First-principles data

At the r²SCAN+rVV10 level, BL Bi₂Te₂S (remark: this method failed a lab check: work of separation) shows an ideal work of separation of 0.289 J/m^2.

At the r²SCAN+rVV10 level, P-4m2 AlGaAs2(112) [zincblende (110)] on P63/mmc Al5C3N(0001) shows a work of separation W_sep of 0.47 J/m^2, a minimum interfacial distance of 2.09 angstrom and an interface dipole of 0.67 eV.

At the r²SCAN+rVV10 level, TaAs(103) [I4₁md]/Ta₂B(211) [I4/mcm], fit 2 shows a work of separation W_sep of 3.59 J/m^2, a minimum interfacial distance of 2.25 angstrom and a contact potential difference of 0.273 eV.

At the r²SCAN+rVV10 level, Pt(111) [Fm3̄m]/HfIr₃(111) [Pm3̄m] shows a work of separation W_sep of 5.24 J/m^2, a minimum interfacial distance of 2.72 angstrom and a contact potential difference of 0.94 eV.

At the r²SCAN+rVV10 level, SbI₃(101̄1) [R3̄]/CaO₂(001) [I4/mmm] shows a work of separation W_sep of 0.20 J/m^2, a minimum interfacial distance of 3.02 angstrom and an interface dipole of 0.08 eV.

At the r²SCAN+rVV10 level, P21/c BaO2H2(10-1) on Pnma Ca2Ge(001) shows a work of separation W_sep of 1.14 J/m^2, a minimum interfacial distance of 2.23 angstrom and an interface dipole of -1.30 eV.

According to r²SCAN+rVV10, the In(101)/NaTaO₃(120) interface (remark: this method failed a lab check: a work of adhesion's change between two substrates) has a work of separation W_sep of 0.36 J/m^2, a Wad (capped at 2γ_metal) of 0.36 J/m^2 and a contact angle of 108 deg.

According to r²SCAN+rVV10, Bi(0001) [R3̄m]/CaF₂(111) [Fm3̄m] (remark: this method failed a lab check: work of separation) has a work of separation W_sep of 0.219 J/m^2.